According to HSE06+SOC, the GaAs/Hg0.125Zn0.875S0.6875Se0.3125 heterojunction, strained to GaAs (110) has a hole barrier from the first layer into the second of 1.039 eV, a computed first layer's gap of 1.304 eV and a computed second layer's gap of 2.153 eV.

According to HSE06+SOC, the GeSn (Sn content 6.25%)/ZnSe heterojunction, strained to Ge (110) has a hole barrier from the first layer into the second of 1.697 eV, a computed first layer's gap of 0.482 eV and a computed second layer's gap of 2.319 eV.

At the a dielectric-dependent hybrid+SOC level, β-Al0.25In0.25Ga1.5O3/β-Al0.5In0.25Ga1.25O3 on β-Al0.25In0.25Ga1.5O3(−201) (remark: this method failed a lab check: barrier for holes) shows a hole barrier from the first layer into the second of -0.0540 eV.

According to HSE06+SOC, the CdZnO (Cd content 6.25%)/MgZnO (Mg content 18.75%) heterojunction, strained to GaN (0001) (remark: this method failed a lab check: barrier for holes) has a hole barrier from the first layer into the second of 0.153 eV.

At the a dielectric-dependent hybrid+SOC level, the Ca0.5Pb0.5SnO3/BiScO3 heterojunction, strained to BiScO3 (001) shows a hole barrier from the first layer into the second of -0.101 eV, a computed first layer's gap of 3.32 eV and a computed second layer's gap of 3.49 eV.

At the a dielectric-dependent hybrid+SOC level, Na0.5Ag0.5NbO3/NaTaO3 on Na0.5Ag0.5NbO3(001) shows a hole barrier from the first layer into the second of 1.062 eV, a computed first layer's gap of 2.486 eV and a computed second layer's gap of 4.455 eV.

At the HSE06+SOC level, the GaAs/Al0.375Ga0.625P0.8125Sb0.1875 heterojunction, strained to GaAs (110) shows a hole barrier from the first layer into the second of 0.228 eV, a computed first layer's gap of 1.304 eV and a computed second layer's gap of 1.659 eV.